DFT results

Ag1 Hf2 Hg1 Ni8 [Pmn2_1], 2:2 superlattice | r2SCAN | average bond length from Ag to its 16 closest atoms 2.834 angstrom